First-principles data

| compound | space group | theory | result |
|---|---|---|---|
| InPd<sub>2</sub>Sr | P6<sub>3</sub>/mmc, no. 194 | r2SCAN+SOC | unit-cell volume 189.9 Å³; number of atoms in the cell 8; volume per atom 23.73 Å³ |
| Ga<sub>2</sub>ZnAu<sub>2</sub>La | P-3m1, no. 164 | OFR2 | unit-cell volume 116.8 Å³; number of atoms in the cell 6 |
| Mg<sub>3</sub>Lu | Pm-3m, no. 221 | SevenNet-0 (machine-learned potential) | unit-cell volume 98.33 Å³; number of atoms in the cell 4 |
| InBa<sub>2</sub> | P-62m, no. 189 | DFT-r2SCAN | unit-cell volume 414.5 Å³; number of atoms in the cell 9 |
| ordered Ga<sub>0.5</sub>Al<sub>0.5</sub>N | Cm, no. 8 | MACE-MPA-0+D3(BJ) (machine-learned potential) | unit-cell volume (16 atoms) 175.0 Å³; volume per atom 10.94 Å³ |
| WNb<sub>3</sub>C<sub>4</sub> | R-3m, no. 166 | DFT-r2SCAN | unit-cell volume (hexagonal axes, Z = 3) 264.3 Å³ |
| Nb3MoS5Se3 | P3m1 | rVV10 | unit-cell volume (12 atoms) 249.9 Å³; volume per atom 20.83 Å³ |
| Al<sub>3</sub>AuFe<sub>3</sub>Cs<sub>4</sub>H<sub>18</sub> | P2/m, no. 10 | r2SCAN+rVV10 | unit-cell volume (Z = 1) 474.4 Å³ |
| Ni<sub>2</sub>CoFe | I4/mmm, no. 139 | DFT-r2SCAN | unit-cell volume (8 atoms) 86.96 Å³ |
| Cu<sub>2</sub>Ag | I4/mmm, no. 139 | DFT-PBEsol | unit-cell volume 79.53 Å³; number of formula units Z 2 |
| Ac2MgO4 | I4/mmm | DFT-r2SCAN | unit-cell volume 225.5 Å³; number of formula units Z 2; volume per atom 16.11 Å³ |
| CuAu<sub>4</sub> | I4/mmm, no. 139 | r2SCAN+D4+SOC | unit-cell volume 160.2 Å³; number of atoms in the cell 10 |
| SrNbO3 | R-3c | DFT-r2SCAN | unit-cell volume (hexagonal axes, Z = 6) 393.0 Å³ |
| BiAg<sub>3</sub> | Pm-3m, no. 221 | PET-OMAD-S (machine-learned potential) | unit-cell volume 78.38 Å³; number of atoms in the cell 4 |
| NiAl | P3m1 | OFR2 | unit-cell volume (Z = 3) 74.23 Å³ |
| LiGaTaS4 | Imma | DFT-PBEsol | unit-cell volume (28 atoms) 536.0 Å³; volume per atom 19.14 Å³ |
| NiCo<sub>3</sub>Si<sub>8</sub> | Pm-3m, no. 221 | DFT-r2SCAN | unit-cell volume 150.8 Å³; number of atoms in the cell 12 |
| Bi<sub>3</sub>PTe<sub>6</sub> | R3m, no. 160 | GFN1-xTB (tight binding) | unit-cell volume (hexagonal axes) 834.1 Å³; number of atoms in the cell 30 |
| AlReCa<sub>2</sub>P<sub>2</sub> | Ibam, no. 72 | vdW-DF3-opt2 | unit-cell volume (24 atoms) 438.0 Å³; volume per atom 18.25 Å³ |
| AgAlSnS4 | I-4 | DFT-r2SCAN | unit-cell volume 338.5 Å³; number of formula units Z 2; volume per atom 24.18 Å³ |
| NiRhLa | Imma, no. 74 | DFT-r2SCAN | unit-cell volume 208.8 Å³; number of formula units Z 4 |
| RhPtLaGe<sub>2</sub> | P4/nmm, no. 129 | MACE-MPA-0 (machine-learned potential) | unit-cell volume 194.5 Å³; number of atoms in the cell 10 |
| tavorite LVPF | - | DFT-HSE06 | unit-cell volume 175.5 Å³; number of formula units Z 2; volume per atom 10.97 Å³ |
| TiMg<sub>4</sub>N<sub>4</sub> | P-1, no. 2 | r2SCANh | unit-cell volume 212.2 Å³; number of atoms in the cell 18 |